DFT results

Li2BaAs2 [I4/mmm, No. 139], temperature: 600 by self-consistent phonons (a learned potential corrected by r2SCAN, on DFT's structure as the potential relaxed it when warm) => vibrational entropy at 600 K by SCPH in a potential corrected to r2SCAN 244.5 J/(mol K), temperature from which it is stable by SCPH in a potential corrected to r2SCAN 0.0 K